Calculated properties

## Hf4PdZn3 (space group P4/mmm)
r²SCAN results
formation energy from the elements: -0.31 eV atom⁻¹

## Y2Zn3Al (space group Cm)
r²SCAN results
formation energy from the elements: -0.50 eV atom⁻¹

## CrPdAl2 (space group P4/mmm)
r²SCAN results
formation energy from the elements: -0.52 eV atom⁻¹

## W2RuCo2Si4 (space group P3m1)
GGA-PBEsol results
formation energy from the elements: -0.29 eV atom⁻¹